DFT results

SnSiO4 (Cmmm, #65) by r2SCAN+D3(BJ)-ATM -> unit-cell volume 117.6 Å³, number of formula units Z 2
β-HgS (F-43m) by LDA -> unit cell volume (8 atoms) 198.3 Å³